cubic CaPbF6 (space group #225); DFT-r2SCAN (remark: has imaginary modes); frequency of the most unstable phonon mode -30 1/cm; maximum phonon frequency 585 1/cm; highest longitudinal-optic mode frequency at the Brillouin zone centre 584 1/cm
MgAl2O4 spinel (space group #227); revPBE; stiffness matrix element C33 245 GPa; stiffness matrix element C44 138 GPa; stiffness matrix element C66 138 GPa; vs experimental value: C44 = 154.8 GPa (cubic, single crystal, 298 K)
La2O2BrI (space group P4mm); HISS+SOC; maximum phonon frequency at Γ (simulation cell) 545.5 1/cm
tetragonal Mg2AgZn (space group #123); DFT-r2SCAN; plasma frequency ω_p 8.01 eV; v_F,rms 12.8 ×10⁵ m/s; electrical resistivity times electron MFP 10.1 ×10⁻¹⁶ Ω m²; min. plasma freq. 7.82 eV; max. plasma freq. 8.10 eV; figure of merit ρλ along the optimal transport axis 9.84 ×10⁻¹⁶ Ω m²
tetragonal La2Ir3PtSn4 (space group #115); DFT-r2SCAN; first-neighbor distance r(Ir–Sn) 2.58 angstrom; first-neighbor distance r(Pt–Sn) 2.67 angstrom; first-neighbor distance r(La–Ir) 3.42 angstrom
tetragonal spinel CdMn2O4, at a temperature of 300 K; r2SCAN+U; κ_L 8.7 W m⁻¹ K⁻¹; κ_L (isotopically pure) 8.8 W m⁻¹ K⁻¹; lattice contribution to the thermal conductivity with 100 nm grains 6.3 W m⁻¹ K⁻¹; lattice contribution to the thermal diffusivity 3.3 mm²/s; heat capacity at constant volume (C_v) 2.69 MJ/(m³ K); heat-capacity-weighted mean anharmonic linewidth relative to frequency (%) 1.9
Ti3VSb2(PO4)6 (space group R3); DFT-HSE06; calculated lowest direct bandgap 0.98 eV; bandgap calculated with spin–orbit coupling (SOC) 0.96 eV
Sr2Rh3As4 (space group P4mm); DFT-r2SCAN; imaginary part of the dielectric constant due to interband transitions at 0.5 eV 33; imaginary part of the dielectric constant due to interband transitions at 0.75 eV 29; imaginary part of the dielectric constant due to interband transitions at 1 eV 35; imaginary part of the dielectric constant due to interband transitions at 1.25 eV 29; imaginary part of the dielectric constant due to interband transitions at 1.5 eV 22; imaginary part of the dielectric constant due to interband transitions at 2 eV 14
La5Sn2Si (space group Pbam); DFT-r2SCAN; saturation magnetic polarisation J_s 0.12 T; spin polarization P at the Fermi energy 34 %
hexagonal PtAuGa (space group #194); DFT-PBEsol (remark: without LO-TO splitting); highest-frequency Γ mode without LO–TO splitting 197 1/cm
rhombohedral Sc2CrVO6 (space group #146); PBEsol+U (remark: signs depend on the cell's orientation); piezoelectric matrix element d11 (strain-charge form) -1.7 pC/N; piezoelectric matrix element d14 (strain-charge form) -4.7 pC/N; piezoelectric matrix element d15 (strain-charge form) -15.2 pC/N; piezoelectric matrix element d22 (strain-charge form) -3.4 pC/N; piezoelectric matrix element d31 (strain-charge form) -1.4 pC/N; piezoelectric matrix element d33 (strain-charge form) 5.5 pC/N
As3SeI7 (space group Cm); DFT-HSE06; calculated energy band gap of an isolated layer 2.26 eV
NbPt6Ga (space group P4/mmm); DFT-r2SCAN; elastic constant C11 344 GPa; elastic constant C12 206 GPa; elastic constant C13 201 GPa; elastic constant C33 336 GPa; elastic constant C44 102 GPa; elastic constant C66 115 GPa
CrV2O7 (space group C2/c), double counting: following, bands: r2scan, kelvin: 600; r2SCAN+DMFT at 600 K, paramagnetic; E_g (DMFT, paramagnetic) 0.0 eV; long-lived local magnetic moment (DMFT) 1.96 μ_B; instantaneous local moment (DFT+DMFT) 2.34 μ_B
orthorhombic Mg2Au5Ge (space group #65); DFT-r2SCAN; ε′(633 nm) -21; imaginary part of the dielectric function at 633 nm 16
amorphous Si0.79B0.21O1.43N0.31; r2SCAN+rVV10 (remark: a learned potential made the glass); mean Born effective charge of boron 2.14 e; mean Born effective charge of nitrogen -1.94 e; mean Born effective charge of oxygen -1.66 e; mean Born effective charge of silicon 3.20 e